{"formula": "NiMnVS₄", "sg": "#74", "xc": "HSE06", "computed gap of one spin [eV]": 1.28}
{"formula": "Cs₂KThAt₆", "sg": "#123", "xc": "HSE06", "computed gap of one spin [eV]": 3.70}
{"formula": "Rb2Mn2USe6", "sg": "C2/m", "xc": "HSE06", "computed gap of one spin [eV]": 3.01}
{"formula": "BaY(BO3)2", "sg": "R-3", "xc": "HSE06", "computed gap of one spin [eV]": 7.10}
{"formula": "CuRh(SO₄)₂", "sg": "#12", "xc": "HSE06", "computed gap of one spin [eV]": 3.00}
{"formula": "CoMnFeS₄", "sg": "#91", "xc": "HSE06", "computed gap of one spin [eV]": 0.72}
{"formula": "RbRa₄F₁₀", "sg": "#139", "xc": "HSE06", "computed gap of one spin [eV]": 8.21}
{"formula": "trirutile-type LiV₂F₆", "xc": "HSE06", "computed gap of one spin [eV]": 9.59}
{"formula": "LaPd₃Rh₄O₁₂", "sg": "#204", "xc": "HSE06", "computed gap of one spin [eV]": 1.93}
{"formula": "TiCoPtGa", "sg": "F-43m", "xc": "HSE06", "computed gap of one spin [eV]": 0.92}
{"formula": "Fr₄NaHg₃F₁₂", "sg": "#229", "xc": "HSE06", "computed gap of one spin [eV]": 3.99}
{"formula": "Ca₃BiMn₄O₁₂", "sg": "#6", "xc": "HSE06", "computed gap of one spin [eV]": 3.32}
{"formula": "LiMn₂ZrSe₆", "sg": "#164", "xc": "HSE06", "computed gap of one spin [eV]": 0.85}